MACE-MPA-0 (machine-learned potential) run on Rb2CuBi (space group Cmcm, no. 63) finished: lowest Γ-point phonon frequency excluding acoustic modes (imaginary reported as negative) = -29.69 1/cm